crystal & space group & theory & result \\
\hline
BaSmCuO$_5$B & P4bm & r²SCAN & nearest neighbours (B–O) 1.38 Å; nearest neighbours (Cu–O) 1.92 Å; nearest neighbours (Sm–O) 2.44 Å; nearest neighbours (Ba–O) 2.78 Å \\
Na$_3$P (sodium phosphide) & P6$_3$cm & r²SCAN & nearest neighbours (Na–P) 2.85 Å \\
Bi-2201 (CuBi$_2$Sr$_2$O$_6$) & Cccm & r2SCAN+U+rVV10 & nearest neighbours (Cu–O) 1.87 Å; nearest neighbours (Bi–O) 2.02 Å; nearest neighbours (Sr–O) 2.54 Å \\
W2Co5Rh & Amm2 & r²SCAN & nearest neighbours (W–Co) 2.49 Å; nearest neighbours (Co–Rh) 2.50 Å; nearest neighbours (Co–Co) 2.51 Å \\
AlOs$_3$Si$_2$ & P4/mmm & r²SCAN & nearest neighbours (Os–Si) 2.49 Å; nearest neighbours (Os–Al) 2.61 Å \\
GaZn$_2$Au$_8$ & C2/m & r²SCAN & nearest neighbours (Au–Ga) 2.60 Å; nearest neighbours (Au–Zn) 2.65 Å \\
Sr$_2$Sn(Se$_4$)(OH)$_6$·6H$_2$O & P$\bar{1}$ & r2SCAN+rVV10 & nearest neighbours (O–H) 0.97 Å; nearest neighbours (Sn–O) 2.05 Å; nearest neighbours (Se–Se) 2.34 Å; nearest neighbours (Sr–O) 2.56 Å \\
LiBaNpN3 & Cmcm & r²SCAN & nearest neighbours (Li–N) 1.96 Å; nearest neighbours (Np–N) 2.19 Å; nearest neighbours (Ba–N) 2.82 Å \\
CsKLiBr3 & Cmcm & r2SCAN+rVV10 & nearest neighbours (Li–Br) 2.49 Å; nearest neighbours (K–Br) 3.13 Å; nearest neighbours (Cs–Br) 3.63 Å \\
Hf3Zr2Al & Cmmm & r²SCAN & nearest neighbours (Hf–Al) 3.08 Å; nearest neighbours (Hf–Zr) 3.08 Å \\
NiCoGe$_2$ & Pmc2$_1$ & r²SCAN & nearest neighbours (Co–Ge) 2.31 Å; nearest neighbours (Ni–Ge) 2.32 Å \\
ZrIrPtCu & Pmmm & r²SCAN & nearest neighbours (Pt–Cu) 2.73 Å; nearest neighbours (Zr–Ir) 2.73 Å \\
ScNiRhPd & Pmmm & r²SCAN & nearest neighbours (Ni–Pd) 2.69 Å; nearest neighbours (Sc–Rh) 2.69 Å \\
AuPdRhHf & Pmmm & r²SCAN & nearest neighbours (Hf–Rh) 2.77 Å; nearest neighbours (Pd–Au) 2.77 Å \\
AlGaAu$_2$Sr & P4/nmm & r²SCAN & nearest neighbours (Au–Al) 2.56 Å; nearest neighbours (Au–Ga) 2.66 Å; nearest neighbours (Sr–Au) 3.40 Å \\
V3AuN & Pm-3m & r²SCAN & nearest neighbours (V–N) 2.00 Å; nearest neighbours (V–Au) 2.82 Å \\
ZnSr$_2$SbAs & Cmc2$_1$ & r2SCAN+rVV10 & nearest neighbours (Zn–As) 2.59 Å; nearest neighbours (Zn–Sb) 2.87 Å; nearest neighbours (Sr–As) 3.03 Å \\
TcFe$_2$Ba$_3$O$_9$ & P$\bar{3}$m1 & r2SCAN+U & nearest neighbours (Tc–O) 1.93 Å; nearest neighbours (Fe–O) 1.94 Å; nearest neighbours (Ba–O) 2.83 Å \\
AlFe$_2$Ca & Pmma & r²SCAN & nearest neighbours (Fe–Fe) 2.45 Å; nearest neighbours (Fe–Al) 2.53 Å; nearest neighbours (Ca–Fe) 2.94 Å \\
LaNiPdSi2 & I-4m2 & r²SCAN & nearest neighbours (Ni–Si) 2.42 Å; nearest neighbours (Pd–Si) 2.42 Å; nearest neighbours (La–Si) 3.22 Å \\
Sc3RhGa5 & P-62m & r²SCAN & nearest neighbours (Ga–Ga) 2.56 Å; nearest neighbours (Rh–Ga) 2.60 Å; nearest neighbours (Sc–Rh) 2.75 Å \\
MoPdBaO$_6$ & P312 & r²SCAN & nearest neighbours (Mo–O) 1.92 Å; nearest neighbours (Pd–O) 2.00 Å; nearest neighbours (Ba–O) 2.69 Å \\
Ga$_3$Zn$_2$Ca$_3$ & Cmcm & r²SCAN & nearest neighbours (Zn–Ga) 2.57 Å; nearest neighbours (Ca–Ga) 3.10 Å \\
YBa$_3$As$_3$ & P2$_1$/c & r2SCAN+rVV10 & nearest neighbours (Y–As) 2.74 Å; nearest neighbours (Ba–As) 3.13 Å \\